Simulation summary

trigonal BiPO₄ [P31m] by HSE06 -> computed direct band gap 3.19 eV, computed band gap in the presence of spin-orbit coupling 2.20 eV [experimental value: BiPO4 (phase not stated): band gap = 3.85 eV]
GeSb6Te2 [P-3m1] by r2SCAN+D4 -> net magnetic moment μ 0.00 μB per atom